Simulation summary

Crystal; Space group; System; Functional; Result
O6Se2Zr; P-3m1; ε_biax = -3% in the (0001) plane; r2SCAN+D3(BJ); strain component in the direction normal to (0001) 4.855 %
Ba2H10Mg3; C2/m; -; r2SCAN; highest polar longitudinal optical phonon frequency 1412 cm^-1
CuLaPd4; Cmmm; -; HSE06; theoretical E_gap 0.00 eV
Pt4ScZn3; I4/mmm; -; r2SCAN; theoretical Eg (with SOC) 0.00 eV